First-principles data

Within MACE-MPA-0+D3(BJ) (machine-learned potential), barium disulfide (space group Immm) (+3.6% biaxial strain in the (010) plane, other dimensions held) is found to have a lowest optical-branch frequency at the BZ center (negative for an imaginary mode) of 50.35 cm⁻¹.
ZrTiS4Br4 (space group C2) was studied in r²SCAN+D3(BJ), where its lowest optical-branch frequency at the BZ center (negative for an imaginary mode) equals 67.97 cm⁻¹.
LuScO2S (space group P4mm) was studied in r2SCAN meta-GGA, where its lowest optical-branch frequency at the BZ center (negative for an imaginary mode) equals 116.0 cm⁻¹, its average ε∞ equals 4.649, its orientation-averaged phonon thermal conductivity at room temperature equals 9.299 W/m-K, its 300 K lattice thermal conductivity (LTC) transverse to the c axis equals 10.33 W/m-K, its mean phonon thermal conductivity κph at room temperature, excluding phonon-isotope scattering equals 9.313 W/m-K and its isotropically averaged refractive index n(λ → ∞) equals 2.156.
AgTl2TaO4 (space group Cm) (on the lattice of KTl2TaO4) was studied in r2SCAN meta-GGA, where its lowest optical-branch frequency at the BZ center (negative for an imaginary mode) equals 12.40 cm⁻¹.
Within HSE06+D3(BJ), Bi2Te3-type indium(III) telluride (+2.4% uniaxial strain along [0001]) is found to have a lowest optical-branch frequency at the BZ center (negative for an imaginary mode) of -43.00 cm⁻¹.
Within DFT-LDA, TiSTe (space group P-3m1) (-4.5% biaxial strain in the (0001) plane, other dimensions held) is found to have a lowest optical-branch frequency at the BZ center (negative for an imaginary mode) of 55.84 cm⁻¹.
YGaF6 (space group Fm-3m) was studied in PET-MAD-S 1.6 (machine-learned potential), where its lowest optical-branch frequency at the BZ center (negative for an imaginary mode) equals -42.84 cm⁻¹.
Fe2AuCo2NiGa2 (space group P-4m2) was studied in r2SCAN meta-GGA (remark: doubtful: it relaxed to a cell whose proportions differ from the given one's by over 8%), where its lowest optical-branch frequency at the BZ center (negative for an imaginary mode) equals 101.2 cm⁻¹.
Within r²SCAN+rVV10, Ti2S2SeTe (space group P3m1) (on the lattice of Zr2S2SeTe) is found to have a lowest optical-branch frequency at the BZ center (negative for an imaginary mode) of -76.50 cm⁻¹.
Zr3Ru (space group Immm) was studied in DFT (PBEsol), where its lowest optical-branch frequency at the BZ center (negative for an imaginary mode) equals 117.2 cm⁻¹.
Within DFT (PBEsol), In2Al2AsBi3 (space group R3m) is found to have a lowest optical-branch frequency at the BZ center (negative for an imaginary mode) of 21.70 cm⁻¹.
CaCu2SiS4 (space group I-42m) (+1.6% uniaxial strain along [100]) was studied in DFT (PBEsol), where its lowest optical-branch frequency at the BZ center (negative for an imaginary mode) equals 58.02 cm⁻¹, its average ε∞ equals 7.108 and its isotropically averaged refractive index n(λ → ∞) equals 2.666.